PET-OMat-S (machine-learned potential) run on rhombohedral HgBeZn₂S₄ (#160) finished: conventional cell volume (hexagonal axes, 24 atoms) = 485.1 Å³
HSE06 run on tetragonal W₈Pt (#139) finished: conventional cell volume (18 atoms) = 284.9 Å³
r2SCAN run on monoclinic GeSnC (#13) finished: conventional cell volume (12 atoms) = 234.6 Å³, volume per atom = 19.55 Å³
LDA run on tetragonal Cu₂Ge (#129) finished: conventional cell volume (6 atoms) = 78.14 Å³
r2SCAN run on Y8Pd24B (Pm-3m) finished: conventional cell volume (Z = 1) = 555.1 Å³
PET-OMAD-S (machine-learned potential) run on orthorhombic ordered Hf₀.₅Zr₀.₅Au (#47) finished: conventional cell volume = 74.85 Å³, number of atoms in the cell = 4
GAM run on cubic WRu₃ (#221) finished: conventional cell volume = 56.80 Å³, number of atoms in the cell = 4, volume per atom = 14.20 Å³
r2SCAN run on Cs3RbCu2As2 (Pm) finished: conventional cell volume = 273.0 Å³, number of formula units Z = 1
PET-OMat-S (machine-learned potential) run on monoclinic Sn₃Ge₃SeS₃Te₂ (#8) finished: conventional cell volume = 639.0 Å³, number of formula units Z = 2
PBEsol run on trigonal CsAu₃Te₂ (#164) finished: conventional cell volume (Z = 1) = 196.8 Å³
SCAN run on rhombohedral YAlO₃ (#160) finished: conventional cell volume (hexagonal axes) = 175.9 Å³, number of atoms in the cell = 15
r2SCAN run on orthorhombic Ca₂MgO₃ (#36) finished: conventional cell volume = 1895 Å³, number of atoms in the cell = 144
r2SCAN run on orthorhombic Ta₇Mo (#65) finished: conventional cell volume = 283.4 Å³, number of formula units Z = 2
r2SCAN run on Na2AuF (R-3m) finished: conventional cell volume (hexagonal axes) = 192.4 Å³, number of formula units Z = 3, volume per atom = 16.03 Å³
PBEsol run on TiIr2Al (I4/mmm) finished: conventional cell volume = 112.6 Å³, number of atoms in the cell = 8, volume per atom = 14.08 Å³
BEEF-vdW run on tetragonal Zr₃P (#82) finished: conventional cell volume (Z = 8) = 634.1 Å³, volume per atom = 19.81 Å³
r2SCAN run on ThCr2Si2-type LaCo2Si2 (I4/mmm) finished: conventional cell volume = 162.1 Å³, number of formula units Z = 2
SevenNet-0 (machine-learned potential) run on Hf2TiO6 (Immm) finished: conventional cell volume (Z = 2) = 187.1 Å³
r2SCAN-L run on hexagonal Nb₃Cr (#194) finished: conventional cell volume = 407.1 Å³, number of formula units Z = 6
r2SCAN+rVV10 run on monoclinic AlTeI (#12) finished: conventional cell volume = 432.0 Å³, number of atoms in the cell = 12, volume per atom = 36.00 Å³
r2SCAN run on SrPd2Si2 (I4/mmm) finished: conventional cell volume (Z = 2) = 185.2 Å³
HSE06 run on orthorhombic Zr₃GaO (#63) finished: conventional cell volume = 336.1 Å³, number of formula units Z = 4
r2SCAN run on V12Au3Ge (Pmmm) finished: conventional cell volume (Z = 1) = 229.1 Å³, volume per atom = 14.32 Å³
r2SCAN run on orthorhombic Sr₃NiH₂O₃ (#25) finished: conventional cell volume = 124.1 Å³, number of formula units Z = 1, volume per atom = 13.79 Å³
PBEsol run on monoclinic Cu₂ZnSiO₄ (#12) finished: conventional cell volume = 165.2 Å³, number of atoms in the cell = 16
PBEsol run on double perovskite Ba₂ScNbO₆ finished: conventional cell volume = 549.5 Å³, number of formula units Z = 4
r2SCAN run on cubic Mn₃Fe₈Si₅ (#221) finished: conventional cell volume (Z = 1) = 169.9 Å³
HSE06 run on trigonal ordered Mg₀.₅Cd₀.₅S₀.₂₅Se₀.₇₅ (#156) finished: conventional cell volume (8 atoms) = 214.1 Å³, volume per atom = 26.77 Å³
r2SCAN run on orthorhombic La₂ZrN₃ (#71) finished: conventional cell volume (Z = 2) = 190.3 Å³
r2SCAN run on cubic Mg₃Ni₂Al (#227) finished: conventional cell volume = 1493 Å³, number of formula units Z = 16
PBEsol run on cubic Ca₄SO₃ (#221) finished: conventional cell volume = 129.5 Å³, number of formula units Z = 1
r2SCAN+U run on monoclinic LiMnO₂ (#14) finished: conventional cell volume (8 atoms) = 73.28 Å³